Q: What does r2SCAN, quasi-harmonic to first order, at constant pressure, with the electrons' part, if any give for argutite (GeO2)?
A: The Cp(300 K) from r2SCAN is 51.3 J/(mol K).
Experimentally, it has a heat capacity of 11.976 cal/(mol K) (tetragonal, 298 K).

Q: What does r2SCAN give for LuGaO3 [P63cm]?
A: The phonon entropy at 50 K is 5.5 J/(mol K), the phonon entropy at 100 K is 23.0 J/(mol K), the phonon entropy at 200 K is 62.0 J/(mol K), the phonon entropy at 298 K is 97.0 J/(mol K), the phonon entropy at 600 K is 172.5 J/(mol K) and the phonon entropy at 1000 K is 233.5 J/(mol K).

Task: estimate the PBEsol result for BeCdSn2As4 [No. 82].
Answer: lowest zone-center optical phonon frequency (negative if imaginary) 57.00 1/cm, mean coefficient of linear thermal expansion at room temperature 5.142 10⁻⁶/K, mode-averaged Grüneisen parameter at room temperature 0.609, isobaric heat capacity at room temperature 183.76 J/(mol K) and entropy S at T = 298.15 K 277.92 J/(mol K)

Q: What does PET-OMAD-S (machine-learned potential) give for KLiSe [P4/nmm]?
A: The entropy S at T = 298.15 K is 103.71 J/(mol K).

Q: What does r2SCAN give for La3Pt6Ga2 [No. 229]?
A: The energy above the convex hull is 88 meV per atom, the cohesive energy (E_coh) is 5.73 eV/atom, the electronic DOS g(EF) is 0.51 per eV per atom, the Sommerfeld parameter γ from the bare DOS at EF is 13.1 mJ/(mol K²), the crystallographic density Dx is 12.59 g/cm³ and the formation energy per atom including spin-orbit coupling is -1.015 eV/atom.

Q: What does r2SCAN give for Fe5As [No. 12]?
A: The energy above the convex hull is 47 meV per atom, the cohesive energy (E_coh) is 4.37 eV/atom, the electronic DOS g(EF) is 0.57 per eV per atom, the Sommerfeld parameter γ from the bare DOS at EF is 7.98 mJ/(mol K²) and the crystallographic density Dx is 7.95 g/cm³.

Task: estimate the r2SCAN result for NiAs-type CuSn.
Answer: energy above the convex hull 11 meV per atom, cohesive energy (E_coh) 3.57 eV/atom, electronic DOS g(EF) 0.31 per eV per atom, Sommerfeld parameter γ from the bare DOS at EF 1.46 mJ/(mol K²), crystallographic density Dx 8.14 g/cm³ and formation energy per atom including spin-orbit coupling 0.014 eV/atom

Q: What does r2SCAN+rVV10 give for amorphous Ta95Si5 oxide (remark: a learned potential made the glass)?
A: The vibrational entropy S_vib at room temperature is 2.44 k_B per atom and the energy of zero-point motion is 73.0 meV per atom.

Q: What does PBEsol+DMFT give for NbW2Al [No. 123] (P4/mmm order with 67% unlike pairs)?
A: The γ is 6.920 mJ/(mol K²).

Task: estimate the PBEsol+DMFT result for Mg2ZnNi [No. 123].
Answer: γ 4.004 mJ/(mol K²)

Q: What does r2SCAN give for Sc2MgN [No. 194]?
A: The energy above the convex hull is 48 meV per atom, the cohesive energy (E_coh) is 4.71 eV/atom, the electronic DOS g(EF) is 0.51 per eV per atom, the Sommerfeld parameter γ from the bare DOS at EF is 4.80 mJ/(mol K²) and the crystallographic density Dx is 2.99 g/cm³.

Q: What does r2SCAN give for TmIn3 [Pm-3m]?
A: The energy above the convex hull is 0.0 meV per atom, the electronic DOS g(EF) is 0.48 per eV per atom, the Sommerfeld parameter γ from the bare DOS at EF is 4.52 mJ/(mol K²) and the crystallographic density Dx is 8.91 g/cm³.

Task: estimate the r2SCAN result for Au4InBi [No. 63].
Answer: energy above the convex hull 62 meV per atom, cohesive energy (E_coh) 3.10 eV/atom, electronic DOS g(EF) 0.30 per eV per atom, Sommerfeld parameter γ from the bare DOS at EF 4.26 mJ/(mol K²), crystallographic density Dx 14.57 g/cm³ and formation energy per atom including spin-orbit coupling -0.011 eV/atom

Q: What does PBEsol+DMFT give for Pd2Cu3Au3 [P2/m]?
A: The γ is 6.800 mJ/(mol K²).

Task: estimate the r2SCAN result for Rb2SrP2O6 [No. 12].
Answer: phonon entropy at 50 K 34 J/(mol K), phonon entropy at 100 K 99 J/(mol K), phonon entropy at 200 K 201 J/(mol K), phonon entropy at 298 K 277 J/(mol K), phonon entropy at 600 K 436 J/(mol K) and phonon entropy at 1000 K 566 J/(mol K)

Q: What does r2SCAN give for the NiSb2 crystal?
A: The relative volume of formation is -13.99 %, the enthalpy of formation is -56.43 kJ/mol, the E(compound) − E(competing phases) is -6.54 kJ/mol, the Young's modulus E is 124.000 GPa, the bulk modulus is 95.6 GPa and the shear modulus G is 48.3 GPa.